Calculated properties

When IrPS (P21/c) is calculated with HSE06, the calculated Eg (direct) is 2.51 eV, the calculated band gap including spin-orbit coupling is 2.15 eV and the calculated SOC-corrected minimum direct gap is 2.52 eV.

We ran r2SCAN+U on NaMn(CO3)2 (P-1, triclinic) and found that its calculated Eg (direct) is 1.57 eV.

When Zn3BeS4 (I-42m, tetragonal) is calculated with HSE06, the calculated Eg (direct) is 3.99 eV.

We ran HSE06 on C15H13N3O3 (P-1, triclinic) and found that its calculated Eg (direct) is 2.47 eV and its calculated band gap including spin-orbit coupling is 2.47 eV.

We ran HSE06 on RbKSiSe2S (C2/m, monoclinic) and found that its calculated Eg (direct) is 3.46 eV and its calculated band gap including spin-orbit coupling is 3.45 eV.

When Fr2LiLuI6 (Fm-3m, cubic) is calculated with HSE06, the calculated Eg (direct) is 4.29 eV, the calculated band gap including spin-orbit coupling is 4.03 eV and the calculated SOC-corrected minimum direct gap is 4.03 eV.

We ran r2SCAN+rVV10 on RbCeAlS4 (P21/m, monoclinic) and found that its calculated Eg (direct) is 0.58 eV.

We ran r²SCAN on Mg2Sc3TiS8 (R-3m, rhombohedral) and found that its calculated Eg (direct) is 0.57 eV.

We ran r²SCAN on Sr2Al6O11 (Pnnm) and found that its calculated Eg (direct) is 4.93 eV.

We ran HSE06 on CuGe2As3 (Cc, monoclinic) and found that its calculated Eg (direct) is 0.11 eV and its calculated band gap including spin-orbit coupling is 0.00 eV.

We ran HSE06 on NaAgPuI6 (P312, trigonal) and found that its calculated Eg (direct) is 0.85 eV.

We ran HSE06 on ZnIn2CrF6 (I4/mmm, tetragonal) and found that its calculated Eg (direct) is 3.09 eV.

We ran HSE06 on KCaI2Br (P21/m) and found that its calculated Eg (direct) is 4.85 eV, its calculated band gap including spin-orbit coupling is 4.60 eV and its calculated SOC-corrected minimum direct gap is 4.60 eV.

We ran HSE06 on BiGa2SbO8 (Cmmm, orthorhombic) and found that its calculated Eg (direct) is 1.64 eV, its calculated band gap including spin-orbit coupling is 1.68 eV and its calculated SOC-corrected minimum direct gap is 1.68 eV.

We ran G₀W₀@r2SCAN on tetragonal BiOI (P4/nmm) (on the r2SCAN+rVV10 structure) and found that its calculated Eg (direct) is 3.04 eV. When it is measured, the smallest direct gap is 1.94 eV (298 K, optical absorption).

When Rb3YF6 (I4/mmm, tetragonal) is calculated with HSE06, the calculated Eg (direct) is 7.00 eV.

We ran rev-vdW-DF2 on α-InCl and found that its calculated Eg (direct) is 2.10 eV.

When Cs2NaAsO4 (P21/m, monoclinic) is calculated with r²SCAN, the calculated Eg (direct) is 4.62 eV.

We ran HSE06 on LaFeGe2O7 (P21/c, monoclinic) and found that its calculated Eg (direct) is 4.05 eV.

We ran r²SCAN on Sr4ON2 (Cmc21, orthorhombic) and found that its calculated Eg (direct) is 1.25 eV.

When sillenite-type Bi12GeO20 is calculated with HSE06, the calculated Eg (direct) is 4.04 eV.

When KPb2CeSe4 (P2/m, monoclinic) is calculated with HSE06, the calculated Eg (direct) is 1.83 eV.

When Pb2InTaO6 (C2/m) is calculated with HSE06, the calculated Eg (direct) is 3.45 eV, the calculated band gap including spin-orbit coupling is 3.04 eV and the calculated SOC-corrected minimum direct gap is 3.15 eV.

When stannite Cu2BeSnS4 is calculated with HSE06, the calculated Eg (direct) is 1.17 eV.